First-principles data

crystal, symmetry, case, theory, result
ZrTiIr2, P4/mmm, -, DFT (r2SCAN), energy above hull (E_hull) 50 meV atom⁻¹; energy of cohesion 7.11 eV/atom; density of states at the Fermi energy 0.64 per eV per atom; bare Sommerfeld coefficient 6.00 mJ/(mol K²); calculated density 13.42 g/cm3; E_form (SOC) -0.943 eV/atom
ordered Ta0.5Nb0.5N, P-3m1, -0.75% (11-20) biaxial strain, PBEsol+DMFT, γ 1.354 mJ/(mol K²)
Nb4FeSi, I422, -, DFT (r2SCAN), energy above hull (E_hull) 18 meV atom⁻¹; energy of cohesion 6.16 eV/atom; density of states at the Fermi energy 0.77 per eV per atom; bare Sommerfeld coefficient 10.92 mJ/(mol K²); calculated density 7.80 g/cm3
Zr4TiCu, P4/mmm, -, DFT (r2SCAN), energy above hull (E_hull) 54 meV atom⁻¹; energy of cohesion 5.23 eV/atom; density of states at the Fermi energy 0.96 per eV per atom; bare Sommerfeld coefficient 13.56 mJ/(mol K²); calculated density 6.43 g/cm3
Cu5S4, I-42m, -, DFT (r2SCAN), energy above hull (E_hull) 5 meV atom⁻¹; energy of cohesion 3.75 eV/atom; density of states at the Fermi energy 0.65 per eV per atom; bare Sommerfeld coefficient 13.86 mJ/(mol K²); calculated density 5.03 g/cm3
La6ZnBi2, P-62m, -, r2SCAN+rVV10, energy above hull (E_hull) 18 meV atom⁻¹; energy of cohesion 4.25 eV/atom; density of states at the Fermi energy 0.57 per eV per atom; bare Sommerfeld coefficient 12.06 mJ/(mol K²); calculated density 7.24 g/cm3; E_form (SOC) -0.669 eV/atom
NiCr3(PO4)6, P1, -, r2SCAN+U, energy above hull (E_hull) 123 meV atom⁻¹; density of states at the Fermi energy 0.19 per eV per atom; bare Sommerfeld coefficient 15.6 mJ/(mol K²); calculated density 3.17 g/cm3
Hf8RuTe6, Pmmn, -, DFT (r2SCAN), energy above hull (E_hull) 32 meV atom⁻¹; energy of cohesion 5.47 eV/atom; density of states at the Fermi energy 0.45 per eV per atom; bare Sommerfeld coefficient 15.9 mJ/(mol K²); calculated density 10.04 g/cm3; E_form (SOC) -0.744 eV/atom